First-principles data

crystal & symmetry & theory & spectral width of the indefinite-permittivity range [eV] & mean imaginary dielectric constant ε₂ due to interband transitions at wavelengths of 800 to 2500 nm \\
\hline
monoclinic La$_3$Pd$_7$Ga$_4$ & No. 12 & r2SCAN meta-GGA & 0.00 & 38 \\
tetragonal SrMg$_2$Ag$_2$ & No. 139 & r2SCAN meta-GGA & 0.00 & 31 \\
hexagonal HoCuAl & No. 189 & r2SCAN meta-GGA & 0.00 & 32 \\
orthorhombic Zr$_2$AuZn & No. 38 & r2SCAN meta-GGA & 0.00 & 38 \\
LaAg12 & I4/mmm & r2SCAN meta-GGA & 0.00 & 61 \\
orthorhombic Ca$_8$Cu$_3$In$_4$N$_5$ & No. 71 & r2SCAN meta-GGA & 0.58 & 6.4 \\
orthorhombic Mg$_4$In$_5$Bi & No. 47 & r2SCAN meta-GGA & 0.00 & 76 \\
NbPd8 & I4/mmm & r2SCAN meta-GGA & 0.00 & 45 \\